DFT results

SevenNet-l3i5 (machine-learned potential) gives ScAuAg (I4mm) a conventional cell volume (Z = 2) of 113.3 Å³.

r2SCAN+D4 gives SbTeF (Amm2) a conventional cell volume (Z = 2) of 155.6 Å³.

PET-OMAD-S (machine-learned potential) predicts that Ba4Sb2O (I4mm) has a conventional cell volume (Z = 2) of 497.2 Å³.

r²SCAN gives Ba2ZnIn2 (C2/m) a conventional cell volume (20 atoms) of 679.6 Å³.